DFT results

optB88-vdW run on orthorhombic TaMo (#65) finished: unit-cell volume = 67.44 Å³, number of formula units Z = 2
r2SCAN meta-GGA run on Co2BeSi (Fm-3m) finished: unit cell volume (Z = 4) = 150.2 Å³
r2SCAN+rVV10 run on Ba32OTe31 (R3m) finished: conventional cell volume (hexagonal axes) = 8248 Å³, number of atoms in the cell = 192
DFT (PBEsol) run on trigonal Mn2Rh3Ge (#164) finished: cell volume V = 80.70 Å³, number of formula units Z = 1
r2SCAN+U run on cubic Ca3V2Si3O12 (#230) finished: unit cell volume = 1760 Å³, number of atoms in the cell = 160
AM05 run on tetragonal MoRuRhSi (#139) finished: volume of the conventional unit cell (16 atoms) = 211.6 Å³, volume per atom = 13.22 Å³
PBE0 run on pyrochlore Nd2Zr2O7 finished: cell volume V (Z = 8) = 1221 Å³
SevenNet-l3i5+D3(BJ) (machine-learned potential) run on orthorhombic AlGa2N3 (#36) finished: volume of the conventional unit cell (24 atoms) = 266.8 Å³
HSE06 hybrid DFT run on rhombohedral ordered GaAs0.75Sb0.25 (#160) finished: volume of the unit cell (hexagonal axes, 24 atoms) = 585.4 Å³
DFT (PBEsol) run on HfWO5 (Pm) finished: unit-cell volume (Z = 1) = 95.06 Å³, volume per atom = 13.58 Å³
r2SCAN+rVV10 run on SrMg4Ag2 (P42/mnm) finished: unit cell volume = 329.3 Å³, number of atoms in the cell = 14
rev-vdW-DF2 run on tetragonal Cu2VTe4 (#111) finished: cell volume V = 201.1 Å³, number of formula units Z = 1
rev-vdW-DF2 run on orthorhombic ScSeF (#59) finished: cell volume = 123.0 Å³, number of formula units Z = 2
MACE-MPA-0 (machine-learned potential) run on orthorhombic HfZrPdPtSi2 (#26) finished: unit cell volume = 197.2 Å³, number of formula units Z = 2
AM05 run on TaAuGa2 (P4/mmm) finished: unit-cell volume (4 atoms) = 63.39 Å³, volume per atom = 15.85 Å³
r2SCAN meta-GGA run on ZrFeIrAl (F-43m) finished: cell volume V (16 atoms) = 236.5 Å³
r2SCAN+rVV10 run on triclinic Pb9C36ClF17 (#1) finished: cell volume V = 803.2 Å³, number of atoms in the cell = 63
DFT (PBEsol) run on AlGa2Ge (P4/mmm) finished: unit cell volume = 70.02 Å³, number of formula units Z = 1
r2SCAN meta-GGA run on tetragonal BaCo4N2 (#119) finished: conventional cell volume (14 atoms) = 255.5 Å³, volume per atom = 18.25 Å³
DFT-LDA run on cubic ZrAgIn (#216) finished: cell volume (Z = 4) = 256.2 Å³, volume per atom = 21.35 Å³
DFT (PBEsol) run on CrCo2 (P63/mmc) finished: cell volume V = 61.87 Å³, number of formula units Z = 2
r2SCAN+rVV10 run on RbLuMgS3 (Cmcm) finished: unit-cell volume = 613.0 Å³, number of formula units Z = 4
r2SCAN+rVV10 run on RbTe3 (C2/m) finished: unit cell volume = 630.6 Å³, number of formula units Z = 4
DFT (PBE) run on monoclinic NaErCl4 (#13) finished: volume of the unit cell (12 atoms) = 340.7 Å³
DFT (PBEsol) run on cubic Laves phase ZrZn2 finished: unit cell volume = 388.2 Å³, number of formula units Z = 8
r2SCAN+rVV10 run on orthorhombic Ti2CuZn (#65) finished: volume of the conventional unit cell = 118.3 Å³, number of atoms in the cell = 8
SevenNet-l3i5 (machine-learned potential) run on Ta2TiMoSi4 (Pmm2) finished: cell volume V = 124.8 Å³, number of formula units Z = 1
HSEsol run on triclinic Sr5O2(AsO3)(AsO4) (#1) finished: volume of the unit cell (Z = 2) = 530.2 Å³
SevenNet-0 (machine-learned potential) run on Hf2TiVO8 (Cm) finished: conventional cell volume = 321.6 Å³, number of atoms in the cell = 24, volume per atom = 13.40 Å³
r2SCAN meta-GGA run on tetragonal InAl4N5 (#87) finished: conventional cell volume = 184.0 Å³, number of formula units Z = 2
r2SCAN meta-GGA run on monoclinic Li2Lu2STe3 (#5) finished: unit-cell volume = 521.2 Å³, number of formula units Z = 2
r2SCAN meta-GGA run on tetragonal MoPt3Cu2 (#123) finished: unit cell volume (Z = 1) = 84.31 Å³, volume per atom = 14.05 Å³